According to DFT-PBE, tetragonal TbY₂O₄Cl (space group P4/mmm, tetragonal) has a unit cell volume of 137.9 Å³, a number of atoms in the cell of 8 and a volume per atom of 17.23 Å³.
At the PET-OMat-S (machine-learned potential) level, tetragonal NaVO₂S (space group P4/mmm, tetragonal) shows a volume of the unit cell of 68.61 Å³ and a number of formula units Z of 1.
At the EAM (force field) level, orthorhombic Ta₂WTi₃ (space group Amm2, orthorhombic) shows a unit cell volume of 209.7 Å³ and a number of atoms in the cell of 12.
At the DFT-PBEsol level, LiBaTlSb2 (space group I-4m2) shows a volume of the unit cell of 300.4 Å³ and a number of formula units Z of 2.
According to DFT-r2SCAN, hexagonal Rb₂NaP (space group P6₃/mmc, hexagonal) has a cell volume V of 271.1 Å³ and a number of atoms in the cell of 8.
At the HSEsol level, tetragonal Ca₃AgGa₂ (space group P4/mmm, tetragonal) shows a conventional cell volume (6 atoms) of 145.4 Å³ and a volume per atom of 24.24 Å³.
At the MEAM (force field) level, orthorhombic V₂Ni (space group Fmmm, orthorhombic) (remark: doubtful: it relaxed to a cell whose proportions differ from the given one's by over 8%) shows a conventional cell volume (12 atoms) of 153.5 Å³.
At the DFT-PBEsol level, tetragonal BaFeCoP₂ (space group I4̄m2, tetragonal) shows a unit cell volume (Z = 2) of 170.7 Å³ and a volume per atom of 17.07 Å³.
At the GFN1-xTB (tight binding) level, rhombohedral C (carbon) (space group R3̄m, rhombohedral) shows a cell volume V (hexagonal axes, 12 atoms) of 104.4 Å³.
According to DFT-r2SCAN, trigonal BaMgAg₂V₂O₈ (space group P3̄, trigonal) has a cell volume V (14 atoms) of 189.6 Å³ and a volume per atom of 13.54 Å³.
At the DFT-HSE06 level, tetragonal CsAgBr₂ (space group P4/nmm, tetragonal) shows a conventional cell volume (8 atoms) of 296.6 Å³.
According to r2SCANh, triclinic Lu₄Ta₁₁ReO₃₆ (space group P1, triclinic) has a conventional cell volume of 627.1 Å³, a number of atoms in the cell of 52 and a volume per atom of 12.06 Å³.
At the r2SCAN+rVV10 level, cubic AcAlO₃ (space group Pm3̄m, cubic) shows a cell volume V (5 atoms) of 57.15 Å³ and a volume per atom of 11.43 Å³.
According to DFT-r2SCAN, cubic La₂Pd₂O₇ (space group Fd3̄m, cubic) has a cell volume V of 1160 Å³, a number of atoms in the cell of 88 and a volume per atom of 13.18 Å³.
At the r2SCAN+U level, orthorhombic Ni₅ZrO₄(BO₃)₂ (space group Pnma, orthorhombic) shows a unit cell volume (Z = 4) of 705.6 Å³.
At the DFT-PBEsol level, monoclinic SbAs₃Te₆ (space group P2₁/m, monoclinic) shows a volume of the conventional unit cell of 591.3 Å³ and a number of formula units Z of 2.
At the r2SCAN+U level, Li24Mn3SnCl32 (space group I4/mmm) shows a unit cell volume of 2221 Å³ and a number of atoms in the cell of 120.
According to r2SCAN+U, monoclinic Li₂Mn(CO₃)(SO₄) (space group P2₁/m, monoclinic) has a volume of the unit cell (Z = 2) of 282.0 Å³ and a volume per atom of 11.75 Å³.
At the DFT-PBEsol level, tetragonal In₂GaAsSb₂ (space group I4̄m2, tetragonal) shows a unit cell volume of 364.7 Å³ and a number of formula units Z of 2.
At the DFT-r2SCAN level, tetragonal ScFe₂Rh₄Hg₂H (space group I4/mmm, tetragonal) shows a unit cell volume of 292.4 Å³ and a number of formula units Z of 2.
According to DFT-r2SCAN, trigonal AcAgSO₆ (space group P312, trigonal) has a volume of the unit cell of 118.9 Å³ and a number of formula units Z of 1.
According to r2SCAN+rVV10, rhombohedral LiAg₃Sc₄S₈ (space group R3̄m, rhombohedral) has a unit cell volume (hexagonal axes) of 904.3 Å³ and a number of formula units Z of 3.
At the r2SCAN+rVV10 level, orthorhombic SrSc₂TiS₆ (space group P2₁2₁2₁, orthorhombic) shows a cell volume (Z = 8) of 1720 Å³.
According to r2SCAN+rVV10, rhombohedral SiB₃₁P₃₂ (space group R3m, rhombohedral) has a volume of the unit cell (hexagonal axes, 192 atoms) of 2264 Å³ and a volume per atom of 11.79 Å³.